Simulation summary

AcMg2Pt (space group Cmcm)
functional: r2SCAN
conventional cell volume: 398.9 Å³
number of atoms in the cell: 16

YCuAs (space group P-6m2)
functional: r2SCAN
conventional cell volume: 56.82 Å³
number of atoms in the cell: 3
volume per atom: 18.94 Å³

Pb3C2Ge (space group I-4m2)
functional: PBEsol
conventional cell volume: 279.3 Å³
number of atoms in the cell: 12

thorium oxide sulfide (space group P4/nmm)
functional: PBE
conventional cell volume (6 atoms): 107.4 Å³
volume per atom: 17.90 Å³

alpha-germanium(II) selenide
functional: vdW-DF3-opt2
conventional cell volume (Z = 4): 186.1 Å³

LiHfON (space group P4/mmm)
functional: r2SCAN
conventional cell volume: 40.92 Å³
number of atoms in the cell: 4

MoPt6Ni5 (space group Immm)
functional: r2SCAN
remark: doubtful
conventional cell volume (Z = 2): 322.2 Å³

U3Fe2NiAl3 (space group P-62m)
functional: PBEsol
remark: doubtful
conventional cell volume (Z = 1): 144.5 Å³
volume per atom: 16.05 Å³